Computed values

Crystal  Symmetry  System  Theory  Remark  Result
CuFeCl$_5$  P$\bar{1}$, no. 2  -  r²SCAN+U+rVV10  -  hull distance 95 meV/atom; calculated density 2.92 g/cc
amorphous Si64Al27Ca9 oxynitride with 23% N  -  -  r²SCAN+rVV10  a learned potential made the glass  minimum thermal conductivity κ$_{min}$ at 300 K from the Cahill model 1.3 W/m·K; Cahill-Pohl minimum thermal conductivity at high temperature 1.6 W/m·K; longitudinal sound velocity 7.00 km/s; transverse sound velocity 4.07 km/s
Hf$_6$NiAl$_2$  P$\bar{6}$2m, no. 189  -  r²SCAN  -  reflectance at a wavelength of 450 nm 52 %; reflectance at a wavelength of 550 nm 53 %; reflectance at a wavelength of 633 nm 52 %; reflectance at a wavelength of 650 nm 52 %
Ga$_6$Mn$_6$Y  Imm2  -  r²SCAN  -  occupation n_4d per Y atom 2.3; E$_F$-referenced center of mass of the occupied Y 4d partial DOS -2.65 eV; occupation n_3d per Mn atom 5.6; E$_F$-referenced center of mass of the occupied Mn 3d partial DOS -2.87 eV; occupation n_4s per Ga atom 1.2; E$_F$-referenced center of mass of the occupied Ga 4s partial DOS -6.51 eV
corundum (Al$_2$O$_3$)  -  vacancy–silicon defect pair ($\mathrm{V_{Al}}$–$\mathrm{Si_{Al}}$)  HSE06  Si_Al–v_Al(+2) can rearrange into a lower defect; the host may rearrange around Si_Al–v_Al(+2); Si_Al–v_Al can rearrange into a lower defect  (1+/2+) CTL above the VBM 0.47 eV; (1+/2+) CTL below the CBM 7.64 eV
PtGaCrO$_6$  P4$_2$nm, no. 102  at T = 300 K  r²SCAN  metallic, and in good metals electrons carry most of the heat; the lattice part leaves out scattering by electrons, so may be too high  intragranular κ$_{lat}$ along the a axis (grain size 100 nm) 11 W/m·K; b-axis lattice thermal conductivity of a single 100 nm grain 11 W/m·K; phonon thermal conductivity in the c direction inside one 100 nm grain 12 W/m·K
BaRuSn$_3$  I4mm, no. 107  -  r²SCAN  -  wavelength at the reflectance minimum 440 nm; reflectance at the dip 41 %
ZrRhAl$_2$  P4/mmm, no. 123  -  HSE06  doubtful: it includes the strain energy of another functional's geometry  formation enthalpy -0.73 eV/atom